Within MACE-MPA-0 (machine-learned potential), intermetallic CeRhZn2In3 [No. 115] is found to have a conventional cell volume (Z = 1) of 156.2 Å³ and a volume per atom of 22.31 Å³.
Within PBE, Li3NbS4 [P-43m] is found to have a conventional cell volume of 232.2 Å³ and a number of formula units Z of 1.
intermetallic BaMg2Ag2Ga2 [No. 166] was studied in r2SCAN, where its conventional cell volume (hexagonal axes) equals 489.8 Å³ and its number of formula units Z equals 3.
barium tin oxide (Ba2Sn3O8) [No. 12] was studied in r2SCAN, where its conventional cell volume (Z = 2) equals 421.7 Å³.
Pb4Mg4Te3SSe4 [No. 1] was studied in HSE06, where its conventional cell volume equals 424.6 Å³ and its number of formula units Z equals 1.
potassium zinc telluride (K2ZnTe2) [No. 72] was studied in r²SCAN+rVV10, where its conventional cell volume (20 atoms) equals 694.4 Å³.
Within HSE06, intermetallic NbAgCu4 [No. 216] is found to have a conventional cell volume of 325.4 Å³ and a number of formula units Z of 4.
Within r2SCAN, intermetallic Ca3Ir2Zn [No. 167] is found to have a conventional cell volume (hexagonal axes) of 869.4 Å³ and a number of formula units Z of 6.
Within RPBE, potassium silver indium selenide (K2AgIn3Se6) [No. 15] is found to have a conventional cell volume of 3251 Å³ and a number of formula units Z of 8.
Within PET-OMat-S (machine-learned potential), sodium rhodium telluride (NaRhTe2) [No. 160] is found to have a conventional cell volume (hexagonal axes, 12 atoms) of 313.9 Å³.
Li2MgSiS4 [No. 121] was studied in r2SCAN, where its conventional cell volume equals 321.6 Å³ and its number of formula units Z equals 2.
Within PBEsol, HgNa2SiS3Se [No. 8] is found to have a conventional cell volume of 367.2 Å³, a number of formula units Z of 2 and a volume per atom of 22.95 Å³.